- Zr6GaP2 (zirconium gallium phosphide) in P-62m, No. 189: r2SCAN 4d-projected local density of states at the Fermi level per eV per zirconium atom 0.34, 4s-projected local density of states at the Fermi level per eV per gallium atom 0.005, 4p-projected local density of states at the Fermi level per eV per gallium atom 0.050, 3p-projected local density of states at the Fermi level per eV per phosphorus atom 0.033
- Zr-Mn-Fe compound Zr4MnFe3 in P4/mmm, No. 123: r2SCAN 4d-projected local density of states at the Fermi level per eV per zirconium atom 0.62, 3d-projected local density of states at the Fermi level per eV per manganese atom 1.04, 3d-projected local density of states at the Fermi level per eV per iron atom 0.93
- Ba-Ag compound BaAg in Pnma, No. 62: r2SCAN 5d-projected local density of states at the Fermi level per eV per barium atom 0.87, 4d-projected local density of states at the Fermi level per eV per silver atom 0.025
- Pd-Au-Al compound Pd14AuAl in Amm2, No. 38: r2SCAN 4d-projected local density of states at the Fermi level per eV per palladium atom 1.21, 5d-projected local density of states at the Fermi level per eV per gold atom 0.25, 3p-projected local density of states at the Fermi level per eV per aluminum atom 0.17
- Pd4AgAu4 in I4/mmm: r2SCAN 4d-projected local density of states at the Fermi level per eV per palladium atom 0.67, 4d-projected local density of states at the Fermi level per eV per silver atom 0.044, 5d-projected local density of states at the Fermi level per eV per gold atom 0.13
- Mg-Rh-Au compound Mg3RhAu in Cmcm, No. 63: r2SCAN 4d-projected local density of states at the Fermi level per eV per rhodium atom 0.62, 5d-projected local density of states at the Fermi level per eV per gold atom 0.070
- SrNiIrAs2 in I-4m2: r2SCAN 4d-projected local density of states at the Fermi level per eV per strontium atom 0.45, 3d-projected local density of states at the Fermi level per eV per nickel atom 0.53, 5d-projected local density of states at the Fermi level per eV per iridium atom 0.68, 4s-projected local density of states at the Fermi level per eV per arsenic atom 0.038, 4p-projected local density of states at the Fermi level per eV per arsenic atom 0.44
- BaSrPd4Sn2 in P-6m2: r2SCAN 5d-projected local density of states at the Fermi level per eV per barium atom 0.44, 4d-projected local density of states at the Fermi level per eV per strontium atom 0.33, 4d-projected local density of states at the Fermi level per eV per palladium atom 0.30, 5s-projected local density of states at the Fermi level per eV per tin atom 0.039, 5p-projected local density of states at the Fermi level per eV per tin atom 0.89
- Mg-Ti-Ir compound Mg3TiIr4 in P4/mmm, No. 123: r2SCAN 3d-projected local density of states at the Fermi level per eV per titanium atom 0.41, 5d-projected local density of states at the Fermi level per eV per iridium atom 0.32
- Y4SnSbTe2 in P2/m: r2SCAN+rVV10 4d-projected local density of states at the Fermi level per eV per yttrium atom 0.40, 5s-projected local density of states at the Fermi level per eV per tin atom 0.002, 5p-projected local density of states at the Fermi level per eV per tin atom 0.098, 5s-projected local density of states at the Fermi level per eV per antimony atom 0.002, 5p-projected local density of states at the Fermi level per eV per antimony atom 0.064, 5s-projected local density of states at the Fermi level per eV per tellurium atom 0.002
- Ba-Sr-Zn compound Ba2Sr2Zn3 in R-3m, No. 166: r2SCAN 5d-projected local density of states at the Fermi level per eV per barium atom 1.22, 4d-projected local density of states at the Fermi level per eV per strontium atom 0.86, 3d-projected local density of states at the Fermi level per eV per zinc atom 0.006
- La-Ni-Hg compound La4Ni2Hg3 in P2/m, No. 10: r2SCAN 5d-projected local density of states at the Fermi level per eV per lanthanum atom 0.91, 4f-projected local density of states at the Fermi level per eV per lanthanum atom 0.11, 3d-projected local density of states at the Fermi level per eV per nickel atom 0.26, 5d-projected local density of states at the Fermi level per eV per mercury atom 0.022
- FeRuIrSi (iron ruthenium iridium silicide) in F-43m, No. 216: r2SCAN 3d-projected local density of states at the Fermi level per eV per iron atom 1.27, 4d-projected local density of states at the Fermi level per eV per ruthenium atom 0.31, 5d-projected local density of states at the Fermi level per eV per iridium atom 0.31, 3p-projected local density of states at the Fermi level per eV per silicon atom 0.097
- Sr2Au4Ge3Sb in P-4m2, No. 115: r2SCAN 4d-projected local density of states at the Fermi level per eV per strontium atom 0.28, 5d-projected local density of states at the Fermi level per eV per gold atom 0.12, 4s-projected local density of states at the Fermi level per eV per germanium atom 0.056, 4p-projected local density of states at the Fermi level per eV per germanium atom 0.52, 5s-projected local density of states at the Fermi level per eV per antimony atom 0.096, 5p-projected local density of states at the Fermi level per eV per antimony atom 0.34
- Ca-Cr-Al compound Ca4Cr7Al51 in P-3m1, No. 164: r2SCAN 3d-projected local density of states at the Fermi level per eV per calcium atom 0.32, 3d-projected local density of states at the Fermi level per eV per chromium atom 0.84, 3p-projected local density of states at the Fermi level per eV per aluminum atom 0.19
- Mn-Ru-Al compound Mn2Ru3Al in Cmmm, No. 65: r2SCAN 3d-projected local density of states at the Fermi level per eV per manganese atom 0.44, 4d-projected local density of states at the Fermi level per eV per ruthenium atom 0.78, 3p-projected local density of states at the Fermi level per eV per aluminum atom 0.19